Sn2GeC9 in P3m1 by PBEsol -> cell volume 114.5 Å³, number of atoms in the cell 12
Na2TlCl3 in Immm by PBEsol -> unit cell volume 308.4 Å³, number of atoms in the cell 12
AgAlP2Se6 in C2 by r2SCAN+D4 -> cell volume V (20 atoms) 474.4 Å³
Ca2AgAl7 in P4mm by PET-OMAD-S (machine-learned potential) -> volume of the conventional unit cell 203.5 Å³, number of atoms in the cell 10
InBN2 in I-42d by r2SCAN -> conventional cell volume 153.8 Å³, number of atoms in the cell 16
Bi2Ga2Al2Se9 in Pbam by MACE-MPA-0 (machine-learned potential) -> unit cell volume (30 atoms) 856.6 Å³
NbTi2Mo3N6 in P3m1 by SevenNet-l3i5 (machine-learned potential) -> unit cell volume (Z = 1) 122.6 Å³
Mg2GaSi in Amm2 by r2SCAN -> volume of the unit cell 153.4 Å³, number of atoms in the cell 8, volume per atom 19.17 Å³
Zr4GaB in P4/mcc by PET-OMat-S (machine-learned potential) -> volume of the unit cell (Z = 2) 221.7 Å³
MgCuZn in Pm by PET-MAD-S 1.6 (machine-learned potential) (remark: doubtful) -> unit-cell volume 88.59 Å³, number of atoms in the cell 6, volume per atom 14.77 Å³
LaMgTaO5 in P4/nmm by r2SCAN -> cell volume V 246.7 Å³, number of formula units Z 2
Nb5Si3 (pentaniobium trisilicide) in I4/mcm by rVV10 -> unit cell volume (Z = 4) 526.4 Å³
TlDyS2 in R-3m by r2SCAN+rVV10 -> unit cell volume (hexagonal axes, Z = 3) 308.0 Å³
Mg3SeTe2 in P3m1 by LDA (remark: doubtful) -> unit cell volume (6 atoms) 178.6 Å³
CrSiTe3 (chromium silicon tritelluride) in R-3 by PET-OMat-S+D3(BJ) (machine-learned potential) -> volume of the unit cell (hexagonal axes) 777.7 Å³, number of atoms in the cell 30
TiNb3Al4 in Pmn21 by r2SCAN -> unit cell volume 265.3 Å³, number of formula units Z 2